Simulation summary

Ba1 O3 Zr1 (space group R-3c)
functional: DFT-PBEsol
unit cell volume (hexagonal axes, 30 atoms): 437.8 Å³
volume per atom: 14.59 Å³

Mg2Zn2SiN4 (space group Cmc21)
functional: DFT (r2SCAN)
unit cell volume (Z = 12): 1230 Å³
volume per atom: 11.39 Å³

F6 In1 Mn1 V1 (space group P312)
functional: DFT-PBEsol
cell volume V: 147.1 Å³
number of atoms in the cell: 9

La3 Sb1 Se3 (space group Cc)
functional: r²SCAN+rVV10
conventional cell volume: 787.1 Å³
number of formula units Z: 4

Cd1 K1 P1 (space group P-6m2)
functional: DFT (r2SCAN)
cell volume (3 atoms): 84.65 Å³

Ba1 Cs1 H6 Ir1 (space group F-43m)
functional: rev-vdW-DF2
unit cell volume (Z = 4): 587.7 Å³

Ca1 Li2 S4 Sn1 (space group I-42m)
functional: r²SCAN+rVV10
conventional cell volume (Z = 2): 336.2 Å³

Al6 Cu2 Nb1 (space group Fmmm)
functional: DFT (r2SCAN)
unit cell volume: 533.5 Å³
number of formula units Z: 4

β-MoNi4
functional: DFT (LDA)
conventional cell volume (Z = 2): 109.2 Å³

Nb4PTe4 (space group Pbam)
functional: r²SCAN+rVV10
unit cell volume (Z = 4): 938.9 Å³
volume per atom: 26.08 Å³

Mg3 S3 Te1 Zn1 (space group R3m)
functional: r²SCAN+rVV10
conventional cell volume (hexagonal axes): 576.4 Å³
number of formula units Z: 3

Os3 Pd4 (space group C2/m)
functional: HSE12s
volume of the unit cell: 199.0 Å³
number of atoms in the cell: 14

Al1 Ga1 Se3 Te1 Zn1 (space group P1)
functional: DFT-PBEsol
unit-cell volume: 176.2 Å³
number of atoms in the cell: 7

Pd1 Pt1 Te4 (space group Pca21)
functional: DFT-PBEsol
volume of the unit cell: 569.1 Å³
number of formula units Z: 4

Ba1 O4 Pb1 Sn1 (space group Cmc21)
functional: hybrid DFT (HSE06)
volume of the conventional unit cell (Z = 4): 454.0 Å³
volume per atom: 16.21 Å³

Rh2VSn (space group I4/mmm)
functional: r²SCANh
unit cell volume (8 atoms): 121.6 Å³

C8 Si4 Ta3 Zr1 (space group P1)
functional: DFT (r2SCAN)
cell volume: 192.4 Å³
number of atoms in the cell: 16

Li3Ir (space group P6/mmm)
functional: DFT (r2SCAN)
unit cell volume: 54.12 Å³
number of formula units Z: 1
volume per atom: 13.53 Å³

Zr7C3N4 (space group C2/m)
functional: DFT-PBE
volume of the unit cell (Z = 2): 351.2 Å³
volume per atom: 12.54 Å³

Ta3 Ti2 W3 (space group Immm)
functional: EAM (force field)
conventional cell volume (Z = 2): 272.8 Å³

Gd4 O4 Se3 V1 (space group P2/m)
functional: DFT (r2SCAN)
cell volume: 217.9 Å³
number of formula units Z: 1

cubic perovskite CsHgF3 (space group Pm-3m)
functional: DFT-PBE
conventional cell volume: 102.0 Å³
number of formula units Z: 1

Bi2ScAlO6 (space group P4/mmm)
functional: DFT-PBE
unit cell volume (Z = 1): 122.5 Å³
volume per atom: 12.25 Å³

Hf1 Pu2 Rb3 Te6 (space group C2/m)
functional: r²SCAN+rVV10
cell volume V: 882.7 Å³
number of atoms in the cell: 24